{"formula": "intermetallic HfGaAl₂", "sg": "#123", "xc": "GGA-PBEsol", "unit cell volume (4 atoms) [Å³]": 66.04}
{"formula": "B₄NP₂As", "sg": "#25", "xc": "AM05", "unit cell volume [Å³]": 84.12, "number of formula units Z": 1, "volume per atom [Å³]": 10.52}
{"formula": "indium molybdenum oxide (In₂MoO₅)", "sg": "#9", "xc": "r²SCAN", "unit cell volume [Å³]": 1186, "number of atoms in the cell": 96, "volume per atom [Å³]": 12.35}
{"formula": "lanthanum yttrium aluminum oxide (LaYAl₂O₆)", "sg": "#14", "xc": "r²SCAN", "unit cell volume (Z = 4) [Å³]": 422.8, "volume per atom [Å³]": 10.57}